We ran r2SCAN (on a learned potential's structures, which DFT didn't relax again where its forces were small, with any size correction from that potential's own relaxations) on Li5GaF8 (P4_332) (ion: Li, by: vacancy, directions: 1) and found that its migration barrier for Li by vacancies along the easiest path is 0.19 eV.